Calculated properties

When BaVSe3 (Pm-3m) is calculated with revTPSS (remark: another spin order may be lower), the magnetic moment per formula unit is 1.17 μB.
We ran r2SCAN+rVV10 on TlAuBr4 (C2/m) and found that its magnetic moment per formula unit is 0.00 μB.
When TmAu3In2 (P-3m1) is calculated with PBE (remark: 4f moments left out), the magnetic moment per formula unit is 0.00 μB.
We ran r2SCAN+U on Rb2CuCrCl6 (P-3m1) and found that its magnetic moment per formula unit is 0.00 μB.